Computed values

We ran WC on Li₂K₂SeTe [P4mm, tetragonal] and found that its cell volume V is 159.3 Å³ and its number of atoms in the cell is 6.

We ran DFT (LDA) on Co₃Fe [Cmmm, orthorhombic] (remark: doubtful) and found that its cell volume V (Z = 2) is 79.29 Å³ and its volume per atom is 9.911 Å³.

When In₅Cu₂ [C2/m, monoclinic] is calculated with SevenNet-0 (machine-learned potential) (remark: doubtful: it relaxed to a cell whose proportions differ from the given one's by over 8%), the cell volume V is 312.0 Å³ and the number of formula units Z is 2.

When Sn₅SiGe₆ [P3m1, trigonal] is calculated with DFT-PBEsol, the cell volume V is 327.9 Å³ and the number of formula units Z is 1.

When Au₂CaSrP₂ [P-3m1, trigonal] is calculated with DFT-PBEsol, the cell volume V (6 atoms) is 127.7 Å³.

When CuHg(SeO3)2 [P21/c] is calculated with r2SCAN+U, the cell volume V is 592.4 Å³, the number of atoms in the cell is 40 and the volume per atom is 14.81 Å³.

When In₆Te₂SeS₁₂ [I4/m, tetragonal] is calculated with PET-OMat-S (machine-learned potential), the cell volume V is 1162 Å³ and the number of atoms in the cell is 42.

When Sn₃C₂Ge [Pm, monoclinic] is calculated with PET-OMat-S (machine-learned potential), the cell volume V is 243.8 Å³, the number of atoms in the cell is 12 and the volume per atom is 20.32 Å³.